Computed values

Q: What does r2SCAN+rVV10 give for In2GaSbSe3 [No. 156]?
A: The volume of the conventional unit cell (14 atoms) is 405.6 Å³.